Computed values

1. trigonal CrAgKBr6 in P312: r²SCAN+U+rVV10 formation enthalpy -0.93 eV atom⁻¹
2. TaMnGa in I4mm: HSE06 (remark: doubtful: it includes the strain energy of another functional's geometry) formation enthalpy 0.20 eV atom⁻¹
3. ScPt3Ge2 in C2/m: r²SCAN formation enthalpy -0.77 eV atom⁻¹
4. hexagonal Hf2KGeTe2 in P63/mmc: r²SCAN+rVV10 formation enthalpy -0.99 eV atom⁻¹
5. monoclinic Ag4SrBaS4 in C2/m: LDA formation enthalpy -1.04 eV atom⁻¹
6. tetragonal AlGaIr2 in P4/mmm: PBEsol formation enthalpy -0.66 eV atom⁻¹
7. tetragonal Au4Hf in I4/m: r²SCAN formation enthalpy -0.42 eV atom⁻¹
8. InVTe2O8 in P21/c: r²SCAN+rVV10 formation enthalpy -1.74 eV atom⁻¹
9. tetragonal SnHf2 in I4/mmm: MACE-MPA-0 (machine-learned potential) formation enthalpy -0.29 eV atom⁻¹
10. DyPN2 in Pmmn: r²SCAN formation enthalpy -1.23 eV atom⁻¹
11. chalcopyrite GaLiTe2: optB86b-vdW formation enthalpy -0.60 eV atom⁻¹
12. LaAuIn2Si in Imm2: WC (remark: doubtful: it includes the strain energy of another functional's geometry) formation enthalpy -0.41 eV atom⁻¹
13. Sn12PoS23 in P1: HSE06+D3 formation enthalpy -0.39 eV atom⁻¹
14. orthorhombic Sn2IrMg in Cmcm: r²SCAN formation enthalpy -0.35 eV atom⁻¹
15. Cs2NpI2Br4 in I4/mmm: r²SCAN+rVV10 formation enthalpy -1.79 eV atom⁻¹
16. hexagonal GaInHf4C2 in P-6m2: PBEsol formation enthalpy -0.79 eV atom⁻¹
17. orthorhombic RuTaN2 in Pmm2: HSE06 formation enthalpy -0.32 eV atom⁻¹
18. PtSn4-type Sn4Ir: PET-OMat-S (machine-learned potential) formation enthalpy -0.19 eV atom⁻¹
19. monoclinic CoSr2N2 in C2/m: r²SCAN formation enthalpy -0.64 eV atom⁻¹
20. Ti3RuCN in Imm2: PBEsol formation enthalpy -0.81 eV atom⁻¹
21. trigonal UAgI6 in P-31m: r²SCAN+rVV10 formation enthalpy -0.77 eV atom⁻¹
22. Ba3LuRuIrO9 in P63mc: r²SCAN formation enthalpy -2.45 eV atom⁻¹
23. tetragonal Fe4Y3LaC4 in I4mm: MACE-MPA-0 (machine-learned potential) formation enthalpy -0.24 eV atom⁻¹
24. Sr2ZnCdO2S2 in Cm: LDA (remark: doubtful: it includes the strain energy of another functional's geometry) formation enthalpy -1.91 eV atom⁻¹
25. Ni2VGa in Fm-3m: revPBE formation enthalpy -0.28 eV atom⁻¹
26. rhombohedral CdHgTe2 in R3m: HSE06+D3 formation enthalpy -0.33 eV atom⁻¹
27. orthorhombic Pt2Li2H5 in Imma: r²SCANh formation enthalpy -0.38 eV atom⁻¹
28. monoclinic HgNd2O4 in C2/m: r²SCAN formation enthalpy -2.77 eV atom⁻¹
29. Co4Ga in R-3m: r²SCAN formation enthalpy -0.06 eV atom⁻¹
30. monoclinic AlBN2 in P21/m: RPA@r²SCAN formation enthalpy 0.15 eV atom⁻¹
31. orthorhombic La2STe2 in Cmc21: PBEsol formation enthalpy -1.78 eV atom⁻¹
32. NaCd2Zn2As3 in R-3m: r²SCAN formation enthalpy -0.34 eV atom⁻¹